DFT results

Formula, Space group, Functional, Wavelength of the dip in R(λ) [nm], Reflectance at the dip [%]
Rb2Tl2Te2S, C2/m, r2SCAN+rVV10, 490, 20